First-principles data

Crystal  Symmetry  Method  Remark  Result
InSiHS  P2_1/m, no. 11  r2SCAN+rVV10  or more  largest principal effective mass of holes 50 m_e
CrB-type CaSi  -  r2SCAN meta-GGA  -  lowest Γ-point phonon frequency excluding acoustic modes (imaginary reported as negative) 150.3 cm^-1; electron-phonon coupling constant λ 0.245; mean free path le of conduction electrons at 300 K 9.456 nm